DFT results

GFN1-xTB (tight binding) gives tetragonal Sn2PbSi5 [P-42m] (ε_[001] = -0.75%, uniaxial) a volume of 26.7 Å³/atom.
r²SCAN+rVV10 predicts that tetragonal Ba2CuS2Br2 [I4/mmm] has a volume of 27.0 Å³/atom.
PBEsol gives orthorhombic CdBiP [I212121] a volume of 26.4 Å³/atom.
r2SCAN predicts that tetragonal Mn2FeIr9 [P4/mmm] has a volume of 13.9 Å³/atom.
r2SCAN predicts that cubic CoInCr4Se8 [F-43m] has a volume of 21.6 Å³/atom.
r²SCAN+U gives Sr2CaCu3O6 [P4/mmm] a volume of 13.7 Å³/atom.
r2SCAN predicts that monoclinic BaCa3Ag4Sn4 [C2] has a volume of 26.1 Å³/atom.
r2SCAN predicts that tetragonal Zr2CoRu5B2 [P4/mbm] has a volume of 13.2 Å³/atom.